DFT results

Ag1 Ir1 O6 Te1 (P-31c, trigonal)
functional: r²SCAN
isochoric heat capacity (50 K): 36.0 J/(mol K)
isochoric heat capacity (100 K): 77.4 J/(mol K)
isochoric heat capacity (200 K): 137.7 J/(mol K)
isochoric heat capacity (298 K): 172.8 J/(mol K)
isochoric heat capacity (600 K): 208.8 J/(mol K)
isochoric heat capacity (1000 K): 218.7 J/(mol K)

Ba1 S4 Tb2 (Pnma, orthorhombic)
functional: r2SCAN+rVV10
isochoric heat capacity (50 K): 51.1 J/(mol K)
isochoric heat capacity (100 K): 107.1 J/(mol K)
isochoric heat capacity (200 K): 151.2 J/(mol K)
isochoric heat capacity (298 K): 163.1 J/(mol K)
isochoric heat capacity (600 K): 171.5 J/(mol K)
isochoric heat capacity (1000 K): 173.6 J/(mol K)